Compound, Symmetry, measured, Theory, Remark, ΔHf [eV/atom]
pyrochlore Y2Hf2O7, -, -, r2SCAN+rVV10, -, -3.89
Al2S3, R-3c, "Al2S3 (P61): formation enthalpy = -724 kJ/mol (single crystal, 298 K)", r²SCAN, -, -1.21
SrY2B15H2, I4/mmm, -, r²SCAN, -, -0.47
ZrCo2Ni4, I4/mmm, -, GGA-PBEsol, -, -0.22
ScInF6, Fm-3m, -, GGA-PBEsol, -, -3.23
Pb2Cu2Cl7, C2/m, -, r2SCAN+rVV10, -, -1.05
CsAgF3, I4/mcm, -, r2SCAN+rVV10, doubtful: it includes the strain energy of another functional's geometry, -2.15
YRhTiO5, P2_1/c, -, r2SCAN+rVV10, -, -2.85
augelite (Al2(PO4)(OH)3), -, -, r²SCAN, -, -2.35
Ag2SnTe3, Immm, -, r2SCAN+rVV10, -, -0.13
LaRhPdSn, P-6m2, -, r²SCAN, -, -0.82
pseudobrookite-type MgTi2O5, -, "formation enthalpy = -2509.3 kJ/mol (298 K, solution calorimetry)", revTPSS, -, -3.03
Zr8N9, Cmcm, -, r²SCAN, -, -1.88
YB2C2, I4/mcm, -, LDA, -, -0.51
FeNi2Rh3, Cmmm, -, r²SCAN, -, -0.04
C6H2O2Cl4·3H2O, P-1, -, r2SCAN+rVV10, -, -0.65
CsCuC2, P4/mmm, -, SCAN, -, 0.20
Rh2PtCuAl4, C222, -, r²SCAN, -, -0.90
W3CrMn8, P3m1, -, r²SCAN, -, 0.29
Ag2AuTlTiTe4, P-42m, -, TPSS, -, -0.23
ScPt6Ga, P4/mmm, -, r²SCAN, -, -0.80
Pd8Au2B, Imm2, -, r²SCAN, -, -0.13
Mg8PdGa2, C2/m, -, r²SCAN, -, -0.22
Tl3AsTe3, R3m, -, PET-OMAD-S (machine-learned potential), -, -0.14